Simulation summary

Crystal & Space group & System & Method & Mean atomic volume [Å3/atom] \\
\hline
ZnAl14Si & Amm2 & - & r²SCAN & 15.8 \\
Na2AsPS4 & P1, triclinic & - & PBEsol & 22.6 \\
Ga2TeS & P6_3mc, hexagonal & under 3 GPa & rVV10 & 25.0 \\
Cd2CoO4 & Fd-3m & - & r²SCAN+U & 12.7 \\